r²SCAN predicts that HfMnZn₄ (space group F4̄3m) has a B_0 of 106 GPa.